Computed values

Q: What does r²SCAN give for trigonal potassium palladium carbide (K2PdC2) (P-3m1)?
A: The modulus of rigidity (G) is 16 GPa and the elastic modulus is 42 GPa.

Task: estimate the r²SCAN+rVV10 result for orthorhombic SrCaZnSbAs (Cmc21).
Answer: modulus of rigidity (G) 27.6 GPa, elastic modulus 69.1 GPa, lateral contraction ratio ν 0.25, theoretical density 4.74 g cm⁻³, modulus of hydrostatic compression 45.3 GPa and universal anisotropy 0.60